DFT results

* NbPtAl2 (I-4m2, No. 119): r²SCAN conventional cell volume 125.1 Å³, number of formula units Z 2, volume per atom 15.64 Å³
* B4N3P (Cm, No. 8): r²SCAN unit-cell volume (16 atoms) 116.6 Å³
* Co7NiSi8 (R3, No. 146): PET-OMat-S (machine-learned potential) volume of the conventional unit cell (hexagonal axes) 523.6 Å³, number of formula units Z 3
* InTlF6 (R-3): GGA-PBEsol unit cell volume (hexagonal axes, 24 atoms) 368.7 Å³, volume per atom 15.36 Å³